DFT results

At the the Bethe-Salpeter equation for an X-ray absorption spectrum (on r²SCAN's bands) level, AgAsS [Pnma] shows a S K-edge XANES first-peak cross section (BSE) of 0.27 Mb.